{"formula": "Al1 Ga1 S3", "sg": "Cmc21, #36", "xc": "r²SCAN+rVV10", "energy above the ground-state hull [meV/atom]": 5, "cohesive energy [eV/atom]": 4.24, "crystal density [g/cm3]": 3.28}
{"formula": "C6 Mn2 N6 Ru1", "sg": "P-31m, #162", "xc": "r2SCAN meta-GGA", "remark": "not the ground state", "minimum optical phonon frequency ω_min at the Γ point (imaginary modes negative) [cm^-1]": 120.0}
{"formula": "Cu1 Ni1 O2", "sg": "C2/m, #12", "xc": "r²SCAN+rVV10", "remark": "doubtful", "maximum spin magnetic moment on a single atom [μB]": 1.549}
{"formula": "Ag1 Al1 O2", "sg": "P63/mmc, #194", "case": "interstitial O (O(i))", "xc": "r²SCAN with HSE06 band edges", "relaxation energy E_rel (electron capture, initial charge +1) [eV]": 0.37, "mean phonon energy ħω for electron capture at q = +1 [meV]": 68, "lower bound on the Huang–Rhys factor S for electron capture in charge state +1": 5.4}
{"formula": "As1 Be2 P3 Si2", "sg": "C2, #5", "xc": "r2SCAN meta-GGA", "heat capacity per unit mass at constant volume and 298 K [J/g·K]": 0.629}
{"formula": "Cu2SiSe3", "sg": "Cmc21", "xc": "r²SCAN + SOC", "remark": "The undoped crystal's own electrons and holes change the coefficient by 10 μV/K or more up to 10¹⁸ per cm³ at 900 K, and the second set's often at heavier doping and lower temperature too. Those values hang on the gap, and on giving electrons and holes the same relaxation time. r2SCAN usually makes a gap too narrow. HSE06 gives these bands a gap of 1.68 eV", "600 K thermoelectric power (TEP) without doping [μV/K]": -468, "900 K thermoelectric power (TEP) without doping [μV/K]": -284}
{"formula": "Al4 Ge2 La1 Ni1", "sg": "R-3m, #166", "case": "biaxially strained by -1% in the (0001) plane", "xc": "DFT (PBEsol)", "minimum optical phonon frequency ω_min at the Γ point (imaginary modes negative) [cm^-1]": 85.10}
{"formula": "Ba1 Ca1 S3 Se1 Sr2", "sg": "Pm, #6", "xc": "r2SCAN meta-GGA", "direction-averaged optical dielectric constant": 4.514, "direction-averaged n(0)": 2.125}
{"formula": "Ru3Sn7", "sg": "Im-3m", "xc": "HSE06 hybrid DFT", "enthalpy of formation [eV/atom]": -0.28}
{"formula": "Cu2 Li1 Na1 O4", "sg": "Cm, #8", "xc": "r²SCAN shifted to the HSE06 gap", "theoretical onset energy in excess of the band gap Eg [eV]": 0.35, "direct absorption onset at α = 10 μm⁻¹ [eV]": 3.30, "direct optical absorption coefficient α at λ = 589 nm [per μm]": 0.00, "theoretical maximum power conversion efficiency of a 0.5 μm thick solar cell from direct absorption [%]": 8.7}
{"formula": "non-crystalline 75.8SiO2-24.2Al2O3 (mol%)", "xc": "r²SCAN+rVV10", "remark": "a learned potential made the glass; this method failed its lab check; its conductivities tend to be low", "600 K thermal conductivity by the Allen-Feldman (AF) method [W/m-K]": 1.12}
{"formula": "Ag1 Fe1 O7 V2", "sg": "P-1, #2", "xc": "r²SCAN+U", "∂Eg/∂p [meV/GPa]": -16.8, "theoretical change in band gap per unit volumetric strain [eV]": 1.46, "theoretical direct-gap volume deformation potential aV [eV]": 1.51, "d ln M/d ln V": 0.04, "bulk modulus [GPa]": 87.1}